First-principles data

La2Au4SnBi (space group P-3m1) | DFT-r2SCAN | worst-axis ρ_0λ 37.5 ×10⁻¹⁶ Ω m²
In8GaSn6 (space group R-3) | DFT-r2SCAN | worst-axis ρ_0λ 21.2 ×10⁻¹⁶ Ω m²
MgCoSb (space group P4/nmm) | DFT-r2SCAN | worst-axis ρ_0λ 69.3 ×10⁻¹⁶ Ω m²
Nb2IrZn (space group Pmmm) | DFT-r2SCAN | worst-axis ρ_0λ 10.7 ×10⁻¹⁶ Ω m²
La3PdZn3 (space group Imm2) | DFT-r2SCAN | worst-axis ρ_0λ 29.2 ×10⁻¹⁶ Ω m² | current spin polarization -8 %
Pd9Ag2Sn (space group P4/mmm) | DFT-r2SCAN | worst-axis ρ_0λ 13.9 ×10⁻¹⁶ Ω m²
CuAg2Zn6 (space group Cmmm) | DFT-r2SCAN | worst-axis ρ_0λ 10.9 ×10⁻¹⁶ Ω m²
ScPtGaAl (space group Cmc21) | DFT-r2SCAN | worst-axis ρ_0λ 28.0 ×10⁻¹⁶ Ω m²
Ca2Au3Al4Si2 (space group Cmmm) | DFT-r2SCAN | worst-axis ρ_0λ 29.1 ×10⁻¹⁶ Ω m²
Ba3Ge4Si2 (space group C2/m) | DFT-r2SCAN | worst-axis ρ_0λ 55.2 ×10⁻¹⁶ Ω m²
Zr6P5 (space group C2/m) | DFT-r2SCAN | worst-axis ρ_0λ 26.5 ×10⁻¹⁶ Ω m²
Sr2MgPtO6 (space group R-3) | DFT-r2SCAN | worst-axis ρ_0λ 37.2 ×10⁻¹⁶ Ω m² | current spin polarization -100 %
Ti8FeCo2 (space group C2/m) | DFT-r2SCAN | worst-axis ρ_0λ 35.7 ×10⁻¹⁶ Ω m²
Au4Sb2Te3 (space group C2/m) | r²SCAN+rVV10 | worst-axis ρ_0λ 18.3 ×10⁻¹⁶ Ω m²
Ni7Si3 (space group C2/m) | DFT-r2SCAN | worst-axis ρ_0λ 16.3 ×10⁻¹⁶ Ω m²
Sc4Pt2AgGa (space group R-3m) | DFT-r2SCAN | worst-axis ρ_0λ 14.7 ×10⁻¹⁶ Ω m²
Sc3RuAl2 (space group P4/mmm) | DFT-r2SCAN | worst-axis ρ_0λ 22.0 ×10⁻¹⁶ Ω m²
Eu2(AsO4)(CO3) (space group P-1) | DFT-r2SCAN | worst-axis ρ_0λ 271 ×10⁻¹⁶ Ω m² | current spin polarization 100 %
TiAgIn2 (space group P4/mmm) | DFT-r2SCAN | worst-axis ρ_0λ 29.7 ×10⁻¹⁶ Ω m²
Sr2Ir3Sn (space group R-3m) | DFT-r2SCAN | worst-axis ρ_0λ 17.9 ×10⁻¹⁶ Ω m²
CaYPd6 (space group P-6m2) | DFT-r2SCAN | worst-axis ρ_0λ 21.3 ×10⁻¹⁶ Ω m²
Sc4SiC2Bi (space group P-6m2) | DFT-r2SCAN | worst-axis ρ_0λ 196 ×10⁻¹⁶ Ω m²
BaRh6Sb4 (space group P-6m2) | DFT-r2SCAN | worst-axis ρ_0λ 21.4 ×10⁻¹⁶ Ω m²
La2Au3InGe4 (space group P-4m2) | DFT-r2SCAN | worst-axis ρ_0λ 54.6 ×10⁻¹⁶ Ω m²